Crystal & Symmetry & Functional & Remark & Result \\
\hline
SrCrF4 & I4/mcm & r²SCAN+U & the magnetic order is undecided & total magnetic moment 4.00 μB/formula unit \\
Li$_5$I$_2$Br$_3$ & C2/m & r²SCAN+D4 & - & total magnetic moment 0.00 μB/formula unit \\
CdMnP & P4/nmm & DFT-LDA & - & net moment 0.00 μB/formula unit \\
Hg$_4$TeSe$_3$ & Pmn2$_1$ & r2SCAN meta-GGA & - & net moment 0.00 μB per formula unit \\
GeAs$_4$Te$_7$ & P$\bar{3}$m1 & optB86b-vdW & - & total magnetic moment 0.00 μB/formula unit \\
hollandite-type KV$_4$O$_8$ & - & r2SCAN meta-GGA & - & net magnetic moment 5.00 μB per formula unit \\
Cs3Bi7Se12 & Cm & r2SCAN meta-GGA & - & total magnetic moment per formula unit 0.00 μB \\
Ba$_3$TiBi$_3$ & Cmce & r²SCAN+rVV10 & - & magnetic moment 1.00 μB/formula unit \\
Y2NiSiO6 & Pca21 & r²SCAN+U & - & magnetic moment 0.00 μB/formula unit \\
LaNiMn2N3 & Immm & r2SCAN meta-GGA & - & total spin moment 0.00 μB/formula unit \\
SnIrO$_4$ & Pmmm & r²SCAN+rVV10 & the magnetic order is undecided & magnetic moment per formula unit 0.04 μB \\
RbVF$_3$ & P6$_3$/mmc & DFT (PBE) & - & total spin moment 0.00 μB per formula unit \\
LuNi$_3$Si$_2$ & P6/mmm & DFT (PBE) & - & magnetic moment 0.00 μB/formula unit \\
Ti$_2$NbVO$_8$ & C2/m & DFT (PBEsol) & another spin order may be lower & total spin moment per formula unit 2.00 μB \\
SrSc2NiO5 & I4/mcm & PBE+U & another spin order may be lower & magnetic moment per formula unit 2.00 μB \\
Fe5Al4Si & P4/mmm & HSE06 hybrid DFT & - & total spin moment 2.81 μB/formula unit \\